First-principles data

Np2PH2Se (P-3m1) by DFT (r2SCAN) → volume of the conventional unit cell 100.4 Å³, number of atoms in the cell 6
orthorhombic Rb7CaLu6F27 (Immm) by DFT (r2SCAN) → volume of the conventional unit cell 1622 Å³, number of formula units Z 2
orthorhombic ordered In0.75Ga0.25P (Amm2) by DFT (r2SCAN) → volume of the conventional unit cell 389.4 Å³, number of atoms in the cell 16, volume per atom 24.34 Å³
orthorhombic CaY2Au2ZnIn3 (Imm2) by DFT (r2SCAN) → volume of the conventional unit cell 819.0 Å³, number of atoms in the cell 36